Calculated properties

Calculations on Cr3Pt (space group Pm-3m) with DFT (LDA) yield a cell volume of 47.87 Å³ and a number of atoms in the cell of 4.
With HSE06+D3, we obtain for Mo2 S5 Se3 Sn2 (space group Cm) a unit-cell volume (24 atoms) of 531.3 Å³.
Calculations on Cd1 Mg4 S1 Te4 (space group Imm2) with r²SCAN+rVV10 yield a volume of the conventional unit cell of 625.8 Å³ and a number of formula units Z of 2.
With DFT-r2SCAN, we obtain for Cr3 W2 (space group C2/m) a volume of the conventional unit cell of 266.5 Å³ and a number of atoms in the cell of 20.
Calculations on 4H-Ge with DFT-PBEsol yield a volume of the conventional unit cell of 183.7 Å³ and a number of atoms in the cell of 8.
With DFT-PBEsol, we obtain for purple gold (AuAl₂) a unit cell volume (12 atoms) of 216.1 Å³.
Calculations on Co1 Cu2 O2 S2 Sr2 (space group I4/mmm) with DFT-r2SCAN yield a volume of the conventional unit cell of 282.4 Å³, a number of atoms in the cell of 18 and a volume per atom of 15.69 Å³.
Calculations on Bi2 S2 Se1 (space group Pnma) with r²SCAN+rVV10 yield a volume of the unit cell of 522.0 Å³ and a number of atoms in the cell of 20.
Calculations on Mo3 N4 Nb1 (space group I4/mmm) with r²SCAN+SOC yield a unit cell volume of 164.1 Å³ and a number of atoms in the cell of 16.
Calculations on Be5 F28 Lu6 (space group I4̄m2) with DFT-r2SCAN yield a volume of the unit cell of 1113 Å³ and a number of formula units Z of 2.
With DFT-r2SCAN, we obtain for Al1 Pd1 Tm1 (space group Pnma) a unit-cell volume (Z = 4) of 229.0 Å³.
Calculations on O4 Pt1 S1 (space group Cc) with r²SCAN+rVV10 yield a unit cell volume of 657.6 Å³ and a number of atoms in the cell of 48.
Calculations on Cu1 Ga3 Lu1 (space group Cccm) with DFT-r2SCAN yield a cell volume V (20 atoms) of 341.4 Å³.
With DFT-PBEsol, we obtain for Cd2Hg2ZnS5 (space group R3m) a unit cell volume (hexagonal axes) of 714.6 Å³ and a number of formula units Z of 3.
With PET-OMat-S (machine-learned potential), we obtain for Al4 Cu1 Rh2 (space group Cmmm) a unit cell volume (Z = 2) of 207.1 Å³ and a volume per atom of 14.79 Å³.
Calculations on C1 W1 (space group P6₃mc) with optB88-vdW yield a volume of the unit cell of 102.8 Å³ and a number of formula units Z of 4.
Calculations on Ag4 As4 Au3 Cu1 (space group I4̄2m) with MACE-MPA-0 (machine-learned potential) yield a cell volume V (Z = 2) of 458.1 Å³.
With DFT-r2SCAN, we obtain for Na2 Ni1 O4 Zn1 (space group P2/c) a cell volume V (16 atoms) of 160.5 Å³ and a volume per atom of 10.03 Å³.
Calculations on Ca3Zn2Ga (space group P-3m1) with DFT-PBEsol yield a volume of the conventional unit cell (12 atoms) of 282.7 Å³.
Calculations on Al2 Cu1 Ir1 (space group Fm3̄m) with DFT-PBEsol yield a conventional cell volume (Z = 4) of 212.2 Å³ and a volume per atom of 13.26 Å³.
With r²SCAN+U, we obtain for Mn2 O24 P6 Sn1 Ti3 (space group R3) a volume of the conventional unit cell (hexagonal axes) of 1367 Å³ and a number of atoms in the cell of 108.
Calculations on ordered PbSe₀.₂₅Te₀.₇₅ (space group C2/m) with DFT (LDA) yield a unit-cell volume of 504.8 Å³ and a number of atoms in the cell of 16.
Calculations on B1 C1 K1 (space group P6₃/mmc) with HSEsol yield a unit cell volume (Z = 2) of 67.36 Å³.
Calculations on S1 Sn2 Te1 (space group C2/m) with DFT-PBEsol yield a unit cell volume of 654.2 Å³, a number of formula units Z of 6 and a volume per atom of 27.26 Å³.